Simulation summary

According to r²SCAN with HSE06 band edges, Mn on Zn's site in Cu2ZnSiTe3S in Cm (in the growth that favours it most) has a formation energy with Fermi level at valence band top (charge -1) of 1.58 eV.